First-principles data

At the PBEsol level, Cr₂RbKO₃ (R3̄m) shows a conventional cell volume (hexagonal axes) of 495.5 Å³ and a number of formula units Z of 3.
According to r²SCAN, Ga₆Fe₆Y (Immm) has a volume of the conventional unit cell of 369.7 Å³, a number of atoms in the cell of 26 and a volume per atom of 14.22 Å³.
According to PBE, Al₃NiAg (P3m1) has a volume of the conventional unit cell of 79.06 Å³ and a number of formula units Z of 1.
According to r²SCAN, SnCs₂S₂O₈ (R3̄m) has a unit cell volume (hexagonal axes) of 648.9 Å³ and a number of atoms in the cell of 39.
At the HSE06 level, Be2SnGeSb2As2 (C2) shows a unit-cell volume of 378.7 Å³, a number of formula units Z of 2 and a volume per atom of 23.67 Å³.
According to SevenNet-l3i5 (machine-learned potential), Ga₄Sb₃As (P4̄3m) has a cell volume of 223.7 Å³ and a number of atoms in the cell of 8.
At the r²SCAN level, Th3P4-type Gd₃S₄ shows a volume of the conventional unit cell (28 atoms) of 593.0 Å³.
According to PET-OMAD-S (machine-learned potential), ZrSi₂N₄ (P2₁/m) has a conventional cell volume (14 atoms) of 173.5 Å³ and a volume per atom of 12.39 Å³.